Computed values

Calculations on Ni₂ScTi₂ (P4/mbm) with r2SCAN yield an EFG Vzz (Sc) of 6.85 ×10²¹ V/m², a Sc quadrupolar asymmetry parameter ηQ of 0.00, a Sc NQCC (absolute value) of 36.4 MHz, a max. NQR freq. (Sc) of 7.81 MHz, an EFG Vzz (Ti) of 2.20 ×10²¹ V/m² and a Ti quadrupolar asymmetry parameter ηQ of 0.06. Calculations on GaSiY₂ (Amm2) with r2SCAN yield an EFG Vzz (Ga) of -4.30 ×10²¹ V/m², a Ga quadrupolar asymmetry parameter ηQ of 0.94, a Ga NQCC (absolute value) of 17.8 MHz, a max. NQR freq. (Ga) of 10.1 MHz, an EFG Vzz (Si) of -1.85 ×10²¹ V/m² and a Si quadrupolar asymmetry parameter ηQ of 0.48. Calculations on Na2Au2UTe4 (C2/m) with r2SCAN+rVV10 yield an EFG Vzz (Na) of 0.39 ×10²¹ V/m², a Na quadrupolar asymmetry parameter ηQ of 0.07, a Na NQCC (absolute value) of 0.973 MHz and a max. NQR freq. (Na) of 0.487 MHz. With r2SCAN, we obtain for Ag₂BrF₂ (Immm) an EFG Vzz (F) of 3.01 ×10²¹ V/m² and a F quadrupolar asymmetry parameter ηQ of 0.29. With r2SCAN, we obtain for Mo5MnRh6 (Cmmm) an EFG Vzz (Mn) of 1.22 ×10²¹ V/m², a Mn quadrupolar asymmetry parameter ηQ of 0.50, a Mn NQCC (absolute value) of 9.71 MHz and a max. NQR freq. (Mn) of 2.79 MHz. Calculations on Mo₂NbTi (P4/mmm) with r2SCAN yield an EFG Vzz (Ti) of 0.15 ×10²¹ V/m², a Ti quadrupolar asymmetry parameter ηQ of 0.00, a Ti NQCC (absolute value) of 0.894 MHz, a max. NQR freq. (Ti) of 0.192 MHz, an EFG Vzz (Nb) of -1.16 ×10²¹ V/m² and a Nb quadrupolar asymmetry parameter ηQ of 0.00. With r2SCAN, we obtain for Co₂IrPd (P4/mmm) an EFG Vzz (Co) of 3.06 ×10²¹ V/m², a Co quadrupolar asymmetry parameter ηQ of 0.00, a Co NQCC (absolute value) of 31.1 MHz, a max. NQR freq. (Co) of 6.66 MHz, an EFG Vzz (Pd) of 3.04 ×10²¹ V/m² and a Pd quadrupolar asymmetry parameter ηQ of 0.00. With r2SCAN, we obtain for P₃Ru₄Y (P4/mmm) an EFG Vzz (Y) of -7.43 ×10²¹ V/m², an Y quadrupolar asymmetry parameter ηQ of 0.00, an EFG Vzz (Ru) of 1.77 ×10²¹ V/m², a Ru quadrupolar asymmetry parameter ηQ of 0.74, a Ru NQCC (absolute value) of 19.7 MHz and a max. NQR freq. (Ru) of 5.42 MHz.